Calculations on α-quartz GeO2 in P3121 with r²SCAN yield a unit cell volume (9 atoms) of 122.3 Å³.

Calculations on BaPtSi3 in I4mm with SevenNet-0 (machine-learned potential) yield a volume of the unit cell of 200.1 Å³, a number of formula units Z of 2 and a volume per atom of 20.01 Å³.

With r²SCAN, we obtain for Sr2Hf3O8 in C2/m a volume of the conventional unit cell (Z = 2) of 393.9 Å³ and a volume per atom of 15.15 Å³.

Calculations on Y6Ge2TeSe3 in C2 with GGA-PBEsol yield a unit cell volume of 588.2 Å³, a number of formula units Z of 2 and a volume per atom of 24.51 Å³.

Calculations on NaAgF2 in P6_3/mmc with PET-MAD-S 1.6 (machine-learned potential) yield a conventional cell volume of 105.4 Å³ and a number of atoms in the cell of 8.

With PET-OMat-S (machine-learned potential), we obtain for NpBr3 in P6_3/m a volume of the unit cell of 245.5 Å³ and a number of atoms in the cell of 8.

With r²SCAN+rVV10, we obtain for AgAsSe3 in I4/mmm a cell volume V (Z = 4) of 472.0 Å³.

With LDA, we obtain for Hg3Cd3SeTe5 in P3m1 a unit cell volume of 389.4 Å³, a number of atoms in the cell of 12 and a volume per atom of 32.45 Å³.

With EAM (force field), we obtain for Ti2CuAl3 in Pm (remark: doubtful: it relaxed to a cell whose proportions differ from the given one's by over 8%) a unit cell volume of 100.1 Å³ and a number of formula units Z of 1.

Calculations on Sc7ZrMo12O48 in P1 with r²SCAN yield a volume of the conventional unit cell (68 atoms) of 1246 Å³.

With rigid-ion Morse (force field), we obtain for GeSi3O8 in Imm2 a unit cell volume (48 atoms) of 413.9 Å³.

With LDA, we obtain for 3R beta-CuCNS a unit cell volume (hexagonal axes) of 190.5 Å³, a number of formula units Z of 3 and a volume per atom of 15.87 Å³.

Calculations on ScGa2In3N6 in C2/m with LDA yield a cell volume (Z = 2) of 264.0 Å³.

Calculations on Ba24TiNb15O64 in R3m with r²SCAN yield a unit cell volume (hexagonal axes, Z = 3) of 5429 Å³.

Calculations on CsKPtF6 in F-43m with GGA-PBEsol yield a cell volume (36 atoms) of 661.9 Å³.

With r²SCAN+D3(BJ), we obtain for In6Ga6As2PSb9 in P1 a conventional cell volume of 707.7 Å³ and a number of atoms in the cell of 24.

With r²SCAN, we obtain for Mg2Hg3Te5 in I-4m2 a conventional cell volume (20 atoms) of 696.1 Å³.

Calculations on WB6O12 in R-3 with GGA-PBEsol yield a cell volume V (hexagonal axes) of 617.9 Å³ and a number of atoms in the cell of 57.

Calculations on Mg2Cd3SeTe4 in I4mm with SevenNet-0 (machine-learned potential) yield a unit cell volume of 541.7 Å³, a number of formula units Z of 2 and a volume per atom of 27.08 Å³.

Calculations on Na3Fe5O12 in I4_1/acd with r²SCAN+U yield a volume of the conventional unit cell of 1824 Å³, a number of atoms in the cell of 160 and a volume per atom of 11.40 Å³.

Calculations on C30H20Cu4N2O16 in P-1 with r²SCAN+rVV10 yield a conventional cell volume of 735.8 Å³ and a number of atoms in the cell of 72.

With SevenNet-0 (machine-learned potential), we obtain for LuAl3O6 in R3 a unit cell volume (hexagonal axes, Z = 3) of 292.2 Å³ and a volume per atom of 9.740 Å³.

Calculations on RbAg2(CO3)2 in P-1 with r²SCAN yield a unit cell volume of 172.0 Å³ and a number of atoms in the cell of 11.

With r²SCAN, we obtain for Mn2CoAs2 in Ibam a cell volume (20 atoms) of 323.4 Å³.

Calculations on L10 PtMn with PET-OMat-S (machine-learned potential) (remark: doubtful: it relaxed to a cell whose proportions differ from the given one's by over 8%) yield a volume of the unit cell (2 atoms) of 29.97 Å³.

Calculations on CrMnB8 in C2/m with MACE-MPA-0 (machine-learned potential) yield a unit-cell volume of 149.3 Å³ and a number of atoms in the cell of 20.

Calculations on InSb2Te in C2/m with r²SCAN+rVV10 yield a cell volume of 236.8 Å³, a number of atoms in the cell of 8 and a volume per atom of 29.60 Å³.

With PBE+D3(BJ), we obtain for MoSTe in R3m a cell volume (hexagonal axes, Z = 3) of 183.4 Å³ and a volume per atom of 20.38 Å³.

With GGA-PBEsol, we obtain for luzonite-type InGa3P4 in P-43m a unit cell volume of 170.7 Å³ and a number of atoms in the cell of 8.

Calculations on Ba6Cd2In in Fmmm with LDA yield a cell volume of 1490 Å³ and a number of atoms in the cell of 36.

With GGA-PBEsol, we obtain for Na2LiBi in P6_3/mmc a unit-cell volume (8 atoms) of 215.4 Å³.

Calculations on Nb3Rh in P4/mmm with vdW-DF3-opt1 yield a volume of the unit cell of 66.15 Å³ and a number of atoms in the cell of 4.